{"compound": "Y6RuSn2", "space_group": "P-62m", "method": "DFT (r2SCAN)", "mean Bader charge (Y) [e]": 1.38, "mean Bader charge (Ru) [e]": -3.52, "mean Bader charge (Sn) [e]": -2.38}